Simulation summary

Calculations on AlIrNbNi [F-43m] with LDA yield a volume of the conventional unit cell of 221.5 Å³, a number of atoms in the cell of 16 and a volume per atom of 13.84 Å³. Calculations on BeMg3Te4 [Cm] with r²SCAN-L yield a volume of the unit cell (Z = 2) of 485.7 Å³. Calculations on BiBr6Cs2Tl [Fm-3m] with PET-OMat-S (machine-learned potential) yield a cell volume V (40 atoms) of 1776 Å³ and a volume per atom of 44.39 Å³. With MACE-MPA-0 (machine-learned potential), we obtain for AlAu2Sc4Zn [R-3m] a unit cell volume (hexagonal axes) of 468.5 Å³ and a number of formula units Z of 3. Calculations on Pd4GeSi3 [Pm] with PBEsol yield a unit cell volume of 119.3 Å³ and a number of formula units Z of 1. Calculations on Cd2STe4Zn3 [R3m] with PBEsol yield a volume of the unit cell (hexagonal axes) of 854.6 Å³, a number of atoms in the cell of 30 and a volume per atom of 28.49 Å³. Calculations on CoHgO4Pb2 [P4/mmm] with rVV10 yield a unit cell volume (8 atoms) of 136.7 Å³ and a volume per atom of 17.09 Å³. With PBEsol, we obtain for cubic perovskite SRO a volume of the conventional unit cell (5 atoms) of 59.83 Å³ and a volume per atom of 11.97 Å³. With r²SCAN, we obtain for Mg6Ni16P7 [Fm-3m] a unit-cell volume of 1360 Å³, a number of formula units Z of 4 and a volume per atom of 11.72 Å³. With r²SCAN+U, we obtain for Sm7Mn9O28 [Pm] a volume of the unit cell of 499.8 Å³ and a number of atoms in the cell of 44. With optB88-vdW, we obtain for InSc2Se [R3m] a cell volume (hexagonal axes) of 274.7 Å³ and a number of formula units Z of 3. Calculations on O8SrTa3 [Cmmm] with r²SCAN yield a unit cell volume (Z = 8) of 1233 Å³ and a volume per atom of 12.84 Å³. Calculations on double perovskite Ca2FeMoO6 with r²SCAN yield a unit cell volume (Z = 2) of 228.8 Å³. With r²SCAN, we obtain for LaNiZn [Pnma] a cell volume of 233.4 Å³ and a number of atoms in the cell of 12. With PBEsol, we obtain for titanium mononitride (TiN) a unit cell volume of 74.33 Å³ and a number of formula units Z of 4. Calculations on CaCl4N2Ti2 [C2/m] with r²SCAN+rVV10 yield a conventional cell volume (Z = 2) of 381.6 Å³. With r²SCAN, we obtain for CrBO3 [R-3c] a volume of the unit cell (hexagonal axes) of 259.2 Å³ and a number of formula units Z of 6. With r²SCAN, we obtain for Zr3Pd2Zn7 [R-3m] a volume of the unit cell (hexagonal axes, Z = 3) of 582.8 Å³. Calculations on P2Ru2S [P21] with r²SCAN+rVV10 yield a unit cell volume of 1155 Å³, a number of formula units Z of 16 and a volume per atom of 14.44 Å³. Calculations on Mo6Al7 [R-3m] with EAM (force field) (remark: doubtful: it relaxed to a cell whose proportions differ from the given one's by over 8%) yield a cell volume (hexagonal axes) of 633.0 Å³, a number of formula units Z of 3 and a volume per atom of 16.23 Å³. With PBEsol, we obtain for CdSnTe4Zn2 [Fmm2] a unit-cell volume of 1065 Å³ and a number of formula units Z of 4. With SCAN+rVV10, we obtain for C5HfSi4 [P3m1] a volume of the unit cell (10 atoms) of 112.9 Å³. Calculations on C2GeSi [Ama2] with PET-OMAD-S (machine-learned potential) (remark: doubtful: it relaxed to a cell whose proportions differ from the given one's by over 8%) yield a unit-cell volume of 227.5 Å³ and a number of formula units Z of 4. Calculations on HKN3 [P1] with HSE06 yield a unit-cell volume (40 atoms) of 708.8 Å³. With LDA, we obtain for CaO6Sn2Sr [P4/mmm] a unit cell volume of 128.3 Å³, a number of formula units Z of 1 and a volume per atom of 12.83 Å³. With optB88-vdW, we obtain for 1T-tantalum ditelluride [P-3m1] a unit cell volume (Z = 1) of 83.43 Å³. With r²SCAN, we obtain for MgN5Sc2Zr2 [Immm] a volume of the unit cell of 229.6 Å³ and a number of atoms in the cell of 20. With r²SCANh, we obtain for CsCu2VTe4 [Ama2] a unit cell volume (32 atoms) of 1030 Å³ and a volume per atom of 32.19 Å³. With PBE, we obtain for Mg2N6Si3Zn [P31m] a unit cell volume (Z = 1) of 131.5 Å³ and a volume per atom of 10.96 Å³. With r²SCAN+rVV10, we obtain for FePtPdCu [F-43m] a volume of the unit cell (Z = 4) of 215.2 Å³ and a volume per atom of 13.45 Å³. With SCAN, we obtain for orthorhombic lanthanum indate [Pnma] a volume of the unit cell of 279.6 Å³ and a number of atoms in the cell of 20. With N12, we obtain for AgAs3Pt4Sr2 [P-4m2] a volume of the conventional unit cell of 197.0 Å³ and a number of formula units Z of 1.